crystal & space group & functional & result \\
\hline
Rb2LiUBr6 & Fm-3m & HSE06 & theoretical direct band gap 2.87 eV \\
monoclinic K$_2$Sc$_2$NpSe$_6$ & C2/m & HSE06 & theoretical direct band gap 2.42 eV \\
orthorhombic BiGaSe$_3$ & Ama2 & HSE06 & theoretical direct band gap 1.98 eV; theoretical E$_g$^SOC 1.48 eV; theoretical minimum direct band gap with spin-orbit coupling 1.58 eV \\
Li3ScTi4Co2Ni3Ge5 & P1 & HSE06 & theoretical direct band gap 1.36 eV \\